According to r2SCAN+U, PrNiO3 [Pnma] has a reflectance at 450 nm of 12 %, a reflectance at 550 nm of 15 %, a reflectance at 633 nm of 21 % and a reflectance at 650 nm of 23 %.
At the DFT-r2SCAN level, Ti2NiGa2 [No. 127] shows a reflectance at 450 nm of 53 %, a reflectance at 550 nm of 55 %, a reflectance at 633 nm of 57 % and a reflectance at 650 nm of 57 %.
According to DFT-r2SCAN, TaRuP [No. 62] has a reflectance at 450 nm of 55 %, a reflectance at 550 nm of 55 %, a reflectance at 633 nm of 57 % and a reflectance at 650 nm of 58 %.
At the DFT-r2SCAN level, Pd2Pt9In [No. 123] shows a reflectance at 450 nm of 65 %, a reflectance at 550 nm of 73 %, a reflectance at 633 nm of 77 % and a reflectance at 650 nm of 77 %.
At the DFT-r2SCAN level, MnAu3 [P4/mmm] shows a reflectance at 450 nm of 58 %, a reflectance at 550 nm of 56 %, a reflectance at 633 nm of 59 % and a reflectance at 650 nm of 61 %.
According to DFT-r2SCAN, HfMnAl2 [Cmcm] has a reflectance at 450 nm of 53 %, a reflectance at 550 nm of 53 %, a reflectance at 633 nm of 56 % and a reflectance at 650 nm of 56 %.
At the DFT-r2SCAN level, Pt6AlSn [No. 123] shows a reflectance at 450 nm of 66 %, a reflectance at 550 nm of 62 %, a reflectance at 633 nm of 63 % and a reflectance at 650 nm of 63 %.
According to DFT-r2SCAN, PrRhGe [Pnma] has a reflectance at 450 nm of 45 %, a reflectance at 550 nm of 49 %, a reflectance at 633 nm of 43 % and a reflectance at 650 nm of 44 %.
At the DFT-r2SCAN level, LaInSn6 [No. 123] shows a reflectance at 450 nm of 74 %, a reflectance at 550 nm of 72 %, a reflectance at 633 nm of 75 % and a reflectance at 650 nm of 76 %.
According to DFT-r2SCAN, HfCo4Au [F-43m] has a reflectance at 450 nm of 51 %, a reflectance at 550 nm of 55 %, a reflectance at 633 nm of 56 % and a reflectance at 650 nm of 57 %.
At the DFT-r2SCAN level, Ca4Ni3In16 [No. 123] shows a reflectance at 450 nm of 70 %, a reflectance at 550 nm of 70 %, a reflectance at 633 nm of 72 % and a reflectance at 650 nm of 72 %.
At the DFT-r2SCAN level, TiGaAl [I41/amd] shows a reflectance at 450 nm of 49 %, a reflectance at 550 nm of 52 %, a reflectance at 633 nm of 54 % and a reflectance at 650 nm of 54 %.